At the r²SCAN level, LaY(PO4)2 (space group P-3m1, No. 164) shows an average Bader charge of La of 2.31 e, an average Bader charge of Y of 2.37 e, an average Bader charge of P of 3.89 e and an average Bader charge of O of -1.56 e.
According to r²SCAN+rVV10, AgCd2AlSe4 (space group I-42m, No. 121) has a closest Al–Se contact distance of 2.39 angstrom, a closest Cd–Se contact distance of 2.64 angstrom and a closest Ag–Se contact distance of 2.66 angstrom.
According to TASK, ilmenite-type MgSnO3 (space group R-3, No. 148) has a theoretical Eg,dir^TASK − Eg,fund^TASK of 0.18 eV.
According to r²SCAN+SOC, CdS (space group R3m, No. 160) (pressurized to 1.5 GPa) has an electron band mass of 0.16 m0. When CdS (P63mc) at ambient pressure is measured, the electron mass is 0.2 m_e (at Γ).
At the r²SCAN level, Sr2CaMg6 (space group P6/mmm) shows a bare plasma frequency ωpl of 3.89 eV, an rms band velocity at the Fermi level of 4.71 ×10⁵ m/s, a product of electrical resistivity ρ and carrier mean free path λ of 18.8 ×10⁻¹⁶ Ω m², an ωp,min of 3.61 eV, a largest principal plasma frequency of 4.40 eV and a product of resistivity and electron mean free path along the most favourable axis of 15.4 ×10⁻¹⁶ Ω m².
At the r²SCAN level, alpha-YSF shows a pressure coefficient of the band gap dE_g/dP of -22.5 meV/GPa, a theoretical band gap volume deformation potential of 2.56 eV, a theoretical derivative of the smallest direct gap with respect to ln V of 2.56 eV and a bulk modulus of 114 GPa.
At the GAM level, TaNb2W2V (space group Cmmm, No. 65) shows an electronic DOS in a window of about ±0.2 eV centered on the Fermi energy of 1.137 states/eV per atom.
At the r²SCAN+U and HSE06 level, Sr2FeAl3O8 (space group P2_1, No. 4) shows a k²_max (thickness-shear mode) of 4.7 %, a maximum clamped-film piezoelectric constant e31,f of 0.46 C m⁻² and a maximum piezoelectric energy-harvesting figure of merit (FOM) of 2.4 GPa.